Task: estimate the r²SCAN result for Co1 Fe2 Pd2 (001) [I4/mmm, #139] (slab: large).
Answer: adsorption energy of O by r2SCAN 1.29 eV